First-principles data

1. SrP2 (P21/c), S on P's site, site 4e at 0.29 0.63 0.93, in the growth that favours it most: r2SCAN with HSE06 band edges formation energy with Fermi level in mid gap 2.32 eV
2. FeOsO4 (I4_1md, tetragonal): r2SCAN+U mean phonon frequency (Fe) 233 cm-1, mean phonon frequency (Os) 194 cm-1, mean phonon frequency (O) 467 cm-1
3. Au2SbAs (R-3m, rhombohedral): DFT-r2SCAN states at the Fermi level per eV per atom of its element (Au 5d) 0.14, states at the Fermi level per eV per atom of its element (Sb 5s) 0.033, states at the Fermi level per eV per atom of its element (Sb 5p) 0.59, states at the Fermi level per eV per atom of its element (As 4s) 0.031, states at the Fermi level per eV per atom of its element (As 4p) 0.66
4. La4BiSe2S (Imma, orthorhombic): r2SCAN+rVV10 absorption of a small sphere in water (400 to 700 nm) 15 μm²/μm³, absorption of a small sphere in water (700 to 1350 nm) 20 μm²/μm³
5. CaSrSi (F-43m, cubic): PET-MAD-S 1.6+D3(BJ) (machine-learned potential) (remark: without LO-TO splitting) top optical phonon 211 cm⁻¹
6. TiNiZnIn (F-43m, cubic): DFT-r2SCAN volume 15.0 Å³ per atom
7. norbergite (Mg3SiO4F2): DFT-r2SCAN distance to the next valence band 0.02 eV
8. Y3Pd2Al (P4/mmm, tetragonal): DFT-HSE06 energy of formation -0.85 eV per atom
9. C13H22O (P2_1, monoclinic): r2SCAN+rVV10 energy above hull 78 meV/atom, cohesive energy 4.48 eV/atom, density 1.17 g/cm³
10. weberite-type Ag2MgGaF7, n-type conduction: HSE06 + SOC highest power factor over relaxation time (300 K) 3.1 ×10¹⁰ W/(m K² s), highest power factor over relaxation time (600 K) 8.6 ×10¹⁰ W/(m K² s), highest power factor over relaxation time (900 K) 15 ×10¹⁰ W/(m K² s)
11. AlAsSb (Sb fraction 0.125)/AlGaAs (Al fraction 0.3125) (substrate: GaAs(001)): HSE06 + SOC electron barrier from the first layer into the second 0.201 eV, hole barrier from the first layer into the second -0.107 eV, calculated first layer's gap 1.624 eV, calculated second layer's gap 1.718 eV
12. TiSi5C6 (R3, rhombohedral): DFT-r2SCAN mean electron mass 0.66 electron masses
13. Sr2ZnN2 (I4/mmm, tetragonal), V(Zn) defect: r2SCAN with HSE06 band edges zero phonon line (hole capture at charge +1) 0.91 eV
14. ZrV2S5 (P-1): r2SCAN+rVV10 volume 19.1 Å³ per atom
15. kesterite copper magnesium tin selenide, V(Mg) defect, growth conditions giving the lowest defect formation energy: r2SCAN with HSE06 band edges (remark: further charges may be stable) formation energy with Fermi level at valence band top (charge +1) 1.92 eV, formation energy with Fermi level at valence band top (charge 0) 1.74 eV, formation energy with Fermi level at valence band top (charge -1) 1.96 eV, formation energy with Fermi level at valence band top (charge -2) 2.25 eV
16. arsenic triselenide (As2Se3) (R-3m, rhombohedral), hole carriers: HSE06 + SOC Seebeck coefficient at 900 K (doping 1e+18 per cm³) 169 μV/K, Seebeck coefficient at 900 K (doping 1e+19 per cm³) 490 μV/K, Seebeck coefficient at 900 K (doping 1e+20 per cm³) 313 μV/K, Seebeck coefficient at 900 K (doping 1e+21 per cm³) 134 μV/K
17. InGa5P3Sb3 (P3m1, trigonal), at p = 3 GPa: DFT-PBEsol volume 23.9 Å³ per atom
18. BaGe(BO3)2 (R-3, rhombohedral), temperature: 600 K: DFT-r2SCAN lattice thermal conductivity within one 100 nm grain (a) 3.3 W/(m K), lattice thermal conductivity within one 100 nm grain (b) 3.3 W/(m K), lattice thermal conductivity within one 100 nm grain (c) 1.2 W/(m K)
19. BaMg2Zn2Ge2 (R-3m): DFT-r2SCAN calculated band gap 0.00 eV
20. monolayer HfS2 on Cd(0001): r2SCAN+rVV10 unrelaxed work of separation 0.481 J/m², spacing 3.033 Å, work function of the contact 4.049 eV, change of vacuum level on adding the sheet 1.002 eV
21. RbSr2US5 (Immm, orthorhombic): r2SCAN+rVV10 shifted to the HSE06 gap refractive index at long wavelengths 2.25, electronic permittivity 5.05, refractive index at 589 nm 2.49, birefringence at long wavelengths 0.109, birefringence at 589 nm 0.088, onset of direct absorption at 1 per μm 2.23 eV
22. FeUO4 (Pca21): r2SCAN+U bulk modulus 129 GPa
23. CdSnAsP (Cc), at 600 K: r2SCAN+rVV10 lattice thermal conductivity 4.4 W/(m K), isotopically pure lattice thermal conductivity 4.4 W/(m K), lattice thermal conductivity in 100 nm grains 2.1 W/(m K), lattice thermal diffusivity 2.9 mm²/s, isochoric heat capacity 1.53 MJ/(m³ K), heat capacity weighted anharmonic linewidth percent of frequency 2.8
24. Ru2In2Ga (P4/mbm, tetragonal): DFT-r2SCAN elastic constant (C11) 224 GPa, elastic constant (C12) 141 GPa, elastic constant (C13) 107 GPa, elastic constant (C33) 213 GPa, elastic constant (C44) 70.7 GPa, elastic constant (C66) 76.1 GPa